When BrF4Pu2 in R-3m is calculated with r2SCAN+U, the mean Bader basin volume V_Bader of Pu is 19.6 Å3, the mean Bader basin volume V_Bader of Br is 32.6 Å3 and the mean Bader basin volume V_Bader of F is 12.5 Å3.
When C12Hf18Te5 in P-31m is calculated with DFT-r2SCAN, the net magnetization is 0.00 μB per atom.
When AlCo5O8 in R-3m (at T = 600 K) is calculated with r2SCAN+U, the percentage ratio of third-order to harmonic forces under classical thermal sampling is 19, the percentage contribution of four-phonon processes to the scattering of heat-carrying phonons is 5 and the Wigner coherence term as a percentage of total κL is 2.
We ran DFT-r2SCAN on Ca3Cu2Zn7 in R-3m and found that its plasma frequency ωp is 4.94 eV, its rms Fermi velocity ⟨v_F²⟩^(1/2) is 5.93 ×10⁵ m/s, its ρ·λ is 13.3 ×10⁻¹⁶ Ω m², its lowest Drude plasma frequency is 4.78 eV, its maximum plasma frequency is 5.26 eV and its resistivity–mean free path product along the best axis is 12.0 ×10⁻¹⁶ Ω m².
When C6H8N2S4 in P21/c is calculated with r2SCAN+rVV10, the E(VB) − E(VB−1) is 0.00 eV.
When AgCl6CsPu in P-31c is calculated with r2SCAN+rVV10, the electron effective mass mn* (density of states) is 14 m_0, the effective density of states in the conduction band at 300 K is 1.3e+21 cm⁻³, the spacing of the two lowest conduction bands in the spin channel of the CBM is 0.00 eV, the opposite-spin CB edge relative to the overall CB minimum is 1.08 eV, the hole mass is 19 m_0 and the density of states effective mass of holes is 9.3 m_0.
When PdPt5Zn6 in P2/m is calculated with DFT-r2SCAN, the DOS at the Fermi level is 0.19 per eV per atom.
When AuH3NaRb in P63/mmc is calculated with DFT-HSE06, the calculated lowest direct bandgap is 3.26 eV, the calculated band gap in the presence of spin-orbit coupling is 2.80 eV and the calculated spin-orbit-corrected direct band-gap energy is 3.16 eV.
When C26H26N2O3S in P1 is calculated with DFT-HSE06, the calculated lowest direct bandgap is 2.30 eV and the calculated band gap in the presence of spin-orbit coupling is 2.25 eV.
When Pd3Rb2S4 in Fmmm (at T = 300 K) is calculated with DFT-r2SCAN, the percentage ratio of third-order to harmonic forces under classical thermal sampling is 21, the percentage contribution of four-phonon processes to the scattering of heat-carrying phonons is 17 and the Wigner coherence term as a percentage of total κL is 4.
We ran r2SCAN+SOC on the neutral rhodium vacancy in P3Rh4Sr in P4/mmm (32-atom supercell, elemental reference states) (remark: doubtful: it includes the strain energy of another functional's geometry) and found that its formation energy is 2.06 eV.
We ran DFT-r2SCAN on InLuO3 in P63cm and found that its mass density is 8.26 g/cm³, its energy above the lowest-energy combination of other phases is 28 meV per atom and its cohesive energy is 5.84 eV/atom. Experimentally, it has a density of 8.3 g/cm³.